Simulation summary

PBEsol gives Os₃Nb (Pm3̄m) a coherence length without defects of 51 nm, a product of λ and the phonons' mean square energy of 244 meV², a spread of the superconducting gap over the Fermi surface of 45 %, a London penetration depth without defects of 33 nm and a logarithmic mean energy of the phonons that couple of 15.6 meV.

PBEsol predicts that PdBaSb (P6̄m2) has a coherence length without defects of 733 nm, a product of λ and the phonons' mean square energy of 52 meV², a London penetration depth without defects of 59 nm and a logarithmic mean energy of the phonons that couple of 8.2 meV.